Calculated properties

With r²SCAN, we obtain for La6AuIn (space group I4/mmm) an occupation n_5d per La atom of 2.3, a La 5d-band center vs. E$_{F}$ (occupied states) of -1.12 eV, an occupation n_4f per La atom of 0.1, a La 4f-band center vs. E$_{F}$ (occupied states) of -0.79 eV, an occupation n_5d per Au atom of 9.6 and an Au 5d-band center vs. E$_{F}$ (occupied states) of -4.49 eV.